{"formula": "Al1 Cu1 Hg2 Te4", "sg": "Pmn21, no. 31", "case": "-3% axial strain along [100] at fixed cross-section", "xc": "evGW@r2SCAN", "onset energy of strong light absorption (abs. coeff. 10/μm) [eV]": 2.032, "reflectance R at λ = 589 nm [%]": 36.09, "refractive index at 589 nm": 3.911, "extinction coefficient κ (λ = 589 nm)": 0.600, "refractive index at 193 nm": 1.540, "extinction coefficient κ (λ = 193 nm)": 2.191}
{"formula": "LaTe on Si(111)", "xc": "r2SCAN meta-GGA", "interface energy [J m-2]": 0.51}
{"formula": "At2 Ca2 Te1", "sg": "P-3m1, no. 164", "xc": "r2SCAN+rVV10", "mn* parallel to the (001) plane [m_0]": 0.45, "electron effective mass me* along the c direction [m_0]": 0.98}
{"formula": "Al1 In1 Mg1 Te4", "sg": "I-4, no. 82", "xc": "GGA-PBEsol", "cell volume per atom [Å³ per atom]": 33.4}
{"formula": "BaGa3Ge", "sg": "I4mm", "xc": "r2SCAN meta-GGA", "⟨ε2^inter⟩ (800–2500 nm)": 35}
{"formula": "Cr1 Hf1 Li2 S4", "sg": "P2/m, no. 10", "xc": "r2SCAN meta-GGA", "E_form [eV atom⁻¹]": -1.50}
{"formula": "In1 Na1 O4 Pb1", "sg": "I-4, no. 82", "xc": "HSE06 hybrid DFT", "calculated band gap Eg [eV]": 2.52}
{"formula": "Ca1 S4 Sc2", "sg": "Pnma, no. 62", "case": "Ca-site Li, under the most favorable growth conditions for the defect", "xc": "r2SCAN with HSE06 band edges", "remark": "further charges may be stable", "defect formation energy at mid-gap [eV]": 0.37}
{"formula": "karelianite (V2O3)", "xc": "rVV10", "modulus of elasticity in shear (isotropic) [GPa]": 93.8, "aggregate Young's modulus [GPa]": 244, "Poisson's ratio of a randomly oriented polycrystal": 0.303, "elastic stiffness c11 [GPa]": 299, "elastic stiffness c12 [GPa]": 134, "elastic stiffness c13 [GPa]": 169, "experimental value": "shear modulus = 81.2 GPa (α-Al2O3 type (trigonal), single crystal, 298 K, Hill average, ultrasonic pulse), Poisson's ratio = 0.294 (α-Al2O3 type (trigonal), single crystal, 298 K, Hill average, ultrasonic pulse), C11 = 216 GPa (trigonal, single crystal, 293 K, ultrasonic), C12 = 71.5 GPa (high-temperature metallic phase, 298 K), C13 = 148 GPa (trigonal, single crystal, 293 K, ultrasonic)"}
{"formula": "As1 K3", "sg": "P63/mmc, no. 194", "xc": "HSE06@PBE", "calculated direct band gap [eV]": 0.842}
{"formula": "K2LaAtO6", "sg": "Fm-3m", "xc": "r2SCAN shifted to the HSE06 gap", "direct-transition absorption coefficient α(589 nm) [per μm]": 0.00, "ideal solar cell efficiency η (thickness L = 0.5 μm, direct absorption) [%]": 1.8}
{"formula": "monoclinic BaBiO3", "sg": "C2/m, no. 12", "case": "O vacancy, 8j position, fractional coordinates 0.04, 0.26, 0.3, at the defect's most favourable allowed chemical potentials", "xc": "r2SCAN with HSE06 band edges", "remark": "further charges may be stable", "defect formation energy at mid-gap [eV]": 0.09}
{"formula": "C3H8NaO6P", "sg": "P21/c", "xc": "r2SCAN+rVV10", "elastic stiffness C46 [GPa]": -0.1}
{"formula": "Bi1 Br8 Cs1 Sn2", "sg": "P-1, no. 2", "xc": "r2SCAN+rVV10", "convex hull distance ΔE_hull [meV atom⁻¹]": 73, "cohesive energy [eV atom⁻¹]": 2.83, "mass per unit volume [g/cc]": 4.62, "formation energy with SOC [eV atom⁻¹]": -0.953}
{"formula": "B3 Ti2", "sg": "Cmcm, no. 63", "xc": "r2SCAN meta-GGA", "E_form [eV atom⁻¹]": -1.03}
{"formula": "Cu2 La1 Pt3", "sg": "P6/mmm, no. 191", "xc": "r2SCAN meta-GGA", "bulk resistivity × MFP, c direction [10⁻¹⁶ Ω m²]": 11.29}